Computed values

PBEsol+DMFT gives Co2Zn2SnSi (Amm2) an electronic heat capacity coefficient γ of 11.472 mJ/(mol K²). r2SCAN+rVV10 gives BiSb$_{2}$ (C2/m, no. 12) an energy above hull of 57 meV/atom, a cohesive energy of 2.67 eV/atom, a states at Fermi level of 0.016 per eV per atom, an unenhanced Sommerfeld coefficient of 0.12 mJ/(mol K²), a density of 7.30 g/cm³ and a formation energy with spin-orbit coupling of 0.057 eV/atom. In experiments on BiSb2 (R-3m), the density is 7.864 g/cm³ (282.85 K, specific gravity of Bi-Sb alloy). r2SCAN meta-GGA gives In-alloyed Pd$_{3}$Ga$_{7}$ (In site fraction 6/14 on the Ga sublattice) a volume change on forming from the elements of -6.16 %, a heat of formation of -0.424 eV/atom and an energy above competing phases of 0.016 eV/atom. r2SCAN meta-GGA predicts that SrNiSi$_{2}$ (R$\bar{3}$m, no. 166) has an energy above hull of 0.0 meV/atom, a cohesive energy of 4.52 eV/atom, a states at Fermi level of 0.29 per eV per atom, an unenhanced Sommerfeld coefficient of 2.72 mJ/(mol K²) and a density of 4.44 g/cm³.